DFT results

HSEsol gives Ag32Zr8Se31S in Cm a conventional cell volume of 3626 Å³, a number of atoms in the cell of 144 and a volume per atom of 25.18 Å³.
vdW-DF predicts that Li2TiMoO6 in P4/mmm has a volume of the conventional unit cell of 118.1 Å³ and a number of formula units Z of 1.
DFT-r2SCAN predicts that LaGdO2 in R-3m has a cell volume V (hexagonal axes, 12 atoms) of 190.9 Å³.
r2SCAN+U predicts that SrCoO2F in P-1 has a unit-cell volume (60 atoms) of 774.0 Å³ and a volume per atom of 12.90 Å³.
DFT-HSE06 gives Mg4CdS5 in R3m a cell volume (hexagonal axes) of 697.8 Å³ and a number of formula units Z of 3.
DFT-PBEsol predicts that TiSi3O8 in Cmmm has a conventional cell volume of 203.6 Å³ and a number of formula units Z of 2.
DFT-r2SCAN gives Ti2WSi2 in P4/mbm a unit cell volume (Z = 2) of 146.6 Å³ and a volume per atom of 14.66 Å³.
DFT-PBE predicts that rock salt CaTe in Fm-3m has a volume of the conventional unit cell (8 atoms) of 260.5 Å³.
DFT-r2SCAN gives RuRh6Pd in P4/mmm a unit cell volume of 110.6 Å³ and a number of formula units Z of 1.
DFT-r2SCAN gives Zn(OH)F in Pnma a unit cell volume (Z = 4) of 149.3 Å³ and a volume per atom of 9.330 Å³.
DFT-r2SCAN predicts that Ti3CrCo2 in P-3m1 has a cell volume V of 80.70 Å³, a number of formula units Z of 1 and a volume per atom of 13.45 Å³.
r2SCAN+rVV10 gives NaMgPO4 in P21/c a conventional cell volume of 380.2 Å³, a number of formula units Z of 4 and a volume per atom of 13.58 Å³.
DFT-r2SCAN predicts that KAuO in I4/mmm has a unit cell volume of 519.6 Å³ and a number of formula units Z of 8.
r2SCAN+D3(BJ) predicts that Sr2H4SeS3 in Cm has a volume of the conventional unit cell (20 atoms) of 446.6 Å³.
GFN1-xTB (tight binding) gives SnSi2Ge3 in P3m1 a unit cell volume (6 atoms) of 147.6 Å³.
DFT-r2SCAN predicts that Sc6Ni16Si7 in Fm-3m has a cell volume V of 1464 Å³ and a number of atoms in the cell of 116.